Computed values

compound, space group, method, mean distance from Hf to its 6 nearest neighbours [Å]
HfSnS₄, Imma, r2SCAN, 2.556